With r2SCAN, we obtain for CuAl3O5 [Cm] a net magnetic moment of 0.00 μB per formula unit.

With r2SCAN, we obtain for monoclinic AlCuGe₂N₄ [Pc] a net magnetic moment per f.u. of 0.00 μB.

Calculations on orthorhombic SnTi₈ [Cmcm] with PBE yield a net magnetic moment of 0.00 μB/formula unit.

With PBE, we obtain for tetragonal AlZr [P4/mmm] a net magnetic moment per f.u. of 0.00 μB.

With r2SCAN, we obtain for Mo5ReAsTe7 [P-1] a net moment of 0.00 μB/formula unit.

With HSE06, we obtain for rhombohedral RhCaF₆ [R3̄] (remark: doubtful: it relaxed to a cell whose proportions differ from the given one's by over 8%) a net moment of 1.00 μB/formula unit.

Calculations on K2CoCl6 [Fm-3m] with PBE yield a total magnetic moment per formula unit of 1.00 μB.

With r2SCAN+rVV10, we obtain for Bi5Fe2O12 [C2/m] a magnetic moment of 0.00 μB per formula unit.

Calculations on rhombohedral CrCsSe₂ [R3m] with r2SCAN (remark: another spin order may be lower) yield a net magnetic moment of 3.0 μB per formula unit.

Calculations on IrCuO4 [Cmmm] with HSE06 (remark: doubtful: the run may have ended in a false, metastable or unconverged electronic or spin state; other calculations of this phase find no net moment) yield a magnetic moment per formula unit of 1.08 μB.

With r2SCAN+D4, we obtain for orthorhombic HgAgSI [P2₁2₁2₁] a magnetic moment per formula unit of 0.00 μB.

Calculations on monoclinic PdCuF₄ [P2₁] with r2SCANh yield a magnetic moment of 0.00 μB/formula unit.

Calculations on monoclinic TiGaSc₂O₅ [P2/c] with r2SCAN+U yield a magnetic moment per formula unit of 0.00 μB.

Calculations on CaCo5O10 [P-1] with r2SCAN+U yield a net magnetic moment of 0.00 μB/formula unit.

Calculations on Li4CdIn3 [P-4m2] with r2SCAN+rVV10 yield a total spin moment of 0.00 μB/formula unit.

Calculations on orthorhombic NiGd [Cmcm] with r2SCAN yield a net moment per formula unit of 7.4 μB.